DFT results

Compound, Symmetry, Theory, Result
cuprite cuprous oxide, -, LAK, conventional cell volume 81.69 Å³; number of atoms in the cell 6; volume per atom 13.62 Å³
chalcopyrite CaGeN₂, -, r2SCAN+rVV10, cell volume 207.8 Å³; number of formula units Z 4; volume per atom 12.99 Å³
Ca₃Ga₂As₄, No. 15, HSE06, cell volume V 879.5 Å³; number of formula units Z 4
Zr2NH, P3m1, r²SCAN, volume of the unit cell 50.12 Å³; number of formula units Z 1
FrRbK₂Br₂Cl₂, No. 10, MS1, volume of the unit cell 318.0 Å³; number of atoms in the cell 8
GeSi₂O₆, No. 21, GGA-PBEsol, unit cell volume 263.8 Å³; number of atoms in the cell 18
Cd₃Se₂Te, No. 156, r²SCAN, volume of the unit cell 185.4 Å³; number of atoms in the cell 6; volume per atom 30.89 Å³
Ag3PdAl3, I4mm, GGA-PBEsol, volume of the unit cell (14 atoms) 218.9 Å³; volume per atom 15.64 Å³
SrLaRh2O6, Pmn21, r²SCAN, cell volume (20 atoms) 246.4 Å³; volume per atom 12.32 Å³
CsAg2As, P4/nmm, r2SCAN+rVV10, cell volume 245.0 Å³; number of formula units Z 2
Sm₂Mg₃Os, No. 123, GGA-PBEsol, unit-cell volume 144.4 Å³; number of formula units Z 1
ordered Ba₀.₅Ca₀.₅H₂, No. 31, GGA-PBEsol, cell volume V 173.6 Å³; number of atoms in the cell 12; volume per atom 14.47 Å³
NiIn₂, No. 140, PET-OMat-S (machine-learned potential), unit-cell volume (12 atoms) 228.5 Å³
Ti₂SnO₆, No. 60, HSE06, unit cell volume 383.8 Å³; number of atoms in the cell 36
Sr₂OsO₆, No. 147, r²SCAN, unit-cell volume 113.8 Å³; number of atoms in the cell 9
NaTaO₃ (sodium tantalate), No. 161, WC, unit cell volume (hexagonal axes) 357.9 Å³; number of atoms in the cell 30
CsCl-type RuTi, -, LDA, unit cell volume (Z = 1) 27.63 Å³; volume per atom 13.82 Å³
Al₂Si₂O₇, No. 15, SevenNet-0 (machine-learned potential), unit cell volume 478.5 Å³; number of atoms in the cell 44
CsGa₃, No. 119, r²SCAN, volume of the unit cell (Z = 6) 624.5 Å³
L11 PtCu, -, GGA-PBEsol, volume of the unit cell (hexagonal axes) 80.44 Å³; number of atoms in the cell 6
SrAu₂AgZn₂, No. 164, GGA-PBEsol, unit-cell volume (Z = 1) 120.2 Å³; volume per atom 20.04 Å³
Y₃Pt₂Si₄, No. 12, r²SCAN, volume of the unit cell 355.0 Å³; number of formula units Z 2
TiSi2, P6422, r²SCAN, unit cell volume 126.0 Å³; number of formula units Z 3
wurtzite-derived Zn₃WN₄, -, GGA-PBEsol, volume of the conventional unit cell 193.7 Å³; number of formula units Z 2
Sc₃Zr, No. 139, BEEF-vdW, cell volume V 189.8 Å³; number of formula units Z 2
Zn₄AlP, No. 216, LDA, conventional cell volume 1236 Å³; number of atoms in the cell 24
L10 PdPt, No. 123, EAM (force field), conventional cell volume (Z = 1) 29.49 Å³
CrTiZrN₃, No. 44, GGA-PBE, unit cell volume 123.8 Å³; number of atoms in the cell 12
PtPd₃Cu₃, No. 148, EAM (force field), volume of the unit cell (hexagonal axes) 563.4 Å³; number of atoms in the cell 42
Hf3SiO8, Immm, GGA-PBEsol, conventional cell volume (24 atoms) 268.1 Å³; volume per atom 11.17 Å³
RaSnWO6, P21/m, r²SCAN, unit cell volume (Z = 2) 312.1 Å³; volume per atom 17.34 Å³
Ni4In3Sn3, P3m1, GGA-PBEsol, conventional cell volume (10 atoms) 182.6 Å³